First-principles data

Task: estimate the vdW-DF result for Ba2SrTi2SnO9 (space group Cmmm).
Answer: cell volume (Z = 2) 414.7 Å³

Task: estimate the r²SCAN result for CrNb4S8 (space group P63/mmc).
Answer: volume of the conventional unit cell 468.0 Å³ and number of formula units Z 2

Task: estimate the r2SCAN+rVV10 result for C26H34N8NiO6S2 (space group P-1).
Answer: unit-cell volume 722.3 Å³ and number of atoms in the cell 77

Q: What does r²SCAN give for Pb5Si3 (space group Pm)?
A: The unit cell volume (Z = 1) is 260.6 Å³.

Q: What does PBEsol give for Sr4Ti4O11 (space group Pmm2)?
A: The unit cell volume is 236.2 Å³ and the number of atoms in the cell is 19.

Q: What does GFN1-xTB (tight binding) give for Pd7Ag (space group Fm-3m)?
A: The conventional cell volume is 518.4 Å³ and the number of formula units Z is 4.

Q: What does r²SCAN give for Mn2Co3Al (space group Cmmm)?
A: The unit cell volume (Z = 2) is 136.7 Å³ and the volume per atom is 11.39 Å³.

Task: estimate the PET-MAD-S 1.6 (machine-learned potential) result for Y6ScAlN8 (space group P2/m).
Answer: unit-cell volume (16 atoms) 216.4 Å³ and volume per atom 13.52 Å³

Q: What does PBEsol give for SnBiSe3 (space group P21/m)?
A: The unit-cell volume is 282.0 Å³ and the number of formula units Z is 2.

Task: estimate the PBE result for Lu3Co6Ge2 (space group Im-3m).
Answer: cell volume (Z = 4) 662.2 Å³

Q: What does HSEsol give for Pb3GeO5 (space group P21)?
A: The cell volume V is 302.2 Å³ and the number of atoms in the cell is 18.

Q: What does r²SCAN give for Ho3TaO7 (space group C2221)?
A: The unit cell volume (Z = 4) is 575.5 Å³.

Q: What does PBE+U give for RbKNiF5 (space group Cmcm)?
A: The unit cell volume is 560.3 Å³ and the number of atoms in the cell is 32.

Task: estimate the PBEsol result for MgHg2WN4 (space group I-42m).
Answer: unit cell volume (16 atoms) 236.7 Å³ and volume per atom 14.79 Å³

Q: What does r²SCAN give for ZrPdCuSn (space group F-43m)?
A: The volume of the unit cell (16 atoms) is 275.7 Å³.

Task: estimate the r²SCAN result for Cs3LiPb4 (space group Cmcm).
Answer: unit-cell volume 1380 Å³ and number of atoms in the cell 32

Task: estimate the r2SCAN+rVV10 result for ErBr3 (space group P-31m).
Answer: unit-cell volume 267.4 Å³ and number of formula units Z 2

Q: What does mBEEF give for RbLi2Sb (space group R-3m)?
A: The unit cell volume (hexagonal axes) is 355.5 Å³ and the number of atoms in the cell is 12.

Q: What does PBEsol give for Hf2ReMn3 (space group R-3m)?
A: The unit cell volume (hexagonal axes) is 261.6 Å³, the number of atoms in the cell is 18 and the volume per atom is 14.53 Å³.

Q: What does r2SCAN+SOC give for Ca3PbH2 (space group Cmcm)?
A: The conventional cell volume (24 atoms) is 532.0 Å³.

Task: estimate the PET-MAD-S 1.6 (machine-learned potential) result for Y2Pt2Ga2Sn (space group P1).
Answer: unit cell volume 281.0 Å³, number of atoms in the cell 14 and volume per atom 20.07 Å³

Task: estimate the rVV10 result for Hg2SO4 (space group P2/c).
Answer: volume of the unit cell (14 atoms) 241.8 Å³

Task: estimate the PBEsol result for HfVGe (space group P4/nmm).
Answer: unit cell volume (6 atoms) 96.42 Å³

Task: estimate the optB86b-vdW result for NH4(Cl2)(HCl)Cl (space group Cm).
Answer: cell volume (Z = 2) 294.2 Å³

Q: What does PET-OMat-S (machine-learned potential) give for Mg2Hg4Te3Se3 (space group P1)?
A: The cell volume V is 392.5 Å³, the number of formula units Z is 1 and the volume per atom is 32.71 Å³.

Task: estimate the r2SCAN+D4 result for BiIrOS2 (space group Pnma).
Answer: volume of the unit cell 349.8 Å³, number of atoms in the cell 20 and volume per atom 17.49 Å³

Task: estimate the r²SCAN result for Ni3Cu3Sb2 (space group Pmm2).
Answer: unit cell volume (Z = 1) 107.0 Å³

Task: estimate the PBEsol result for Ca2Sn4BiSb3 (space group Pm).
Answer: unit-cell volume 272.2 Å³, number of atoms in the cell 10 and volume per atom 27.22 Å³

Task: estimate the PBEsol result for Y2CN2O2 (space group P-3m1).
Answer: unit cell volume 95.62 Å³ and number of atoms in the cell 7

Q: What does PBE give for YAl3N4 (space group Pm-3m)?
A: The unit cell volume is 84.98 Å³ and the number of formula units Z is 1.

Task: estimate the rigid-ion Morse (force field) result for Sn2SiGeO8 (space group Pm).
Answer: conventional cell volume 124.5 Å³ and number of atoms in the cell 12

Q: What does PET-OMat-S (machine-learned potential) give for Ta2WCN2 (space group P-6m2)?
A: The unit cell volume (Z = 1) is 65.56 Å³.